{"compound": "orthorhombic WPt", "space_group": "Pmma, #51", "method": "LAK", "unit cell volume [Å³]": 62.10, "number of formula units Z": 2, "volume per atom [Å³]": 15.52}
{"compound": "orthorhombic Na₂PtP", "space_group": "Cmcm, #63", "method": "r2SCAN meta-GGA", "unit cell volume (16 atoms) [Å³]": 321.4}
{"compound": "monoclinic GeC₃Si₆", "space_group": "Cm, #8", "method": "GFN1-xTB (tight binding)", "unit cell volume [Å³]": 308.3, "number of formula units Z": 2}
{"compound": "Ag2Cd2I3Cl3", "space_group": "Cm", "method": "PBEsol+D3(BJ)", "unit cell volume (20 atoms) [Å³]": 544.6, "volume per atom [Å³]": 27.23}
{"compound": "HfSnSi2O8", "space_group": "I-4m2", "method": "MACE-MPA-0+D3(BJ) (machine-learned potential)", "unit cell volume [Å³]": 259.7, "number of atoms in the cell": 24}
{"compound": "monoclinic K₂Na₂SnO₄", "space_group": "C2/m, #12", "method": "DFT (PBEsol)", "unit cell volume (Z = 2) [Å³]": 286.1}
{"compound": "rock salt LaTe", "space_group": "Fm3̄m, #225", "method": "DFT (PBE)", "unit cell volume (8 atoms) [Å³]": 272.6}
{"compound": "tetragonal TaNi₂Si₂", "space_group": "I4/mmm, #139", "method": "PET-OMAD-S (machine-learned potential)", "unit cell volume [Å³]": 125.9, "number of atoms in the cell": 10}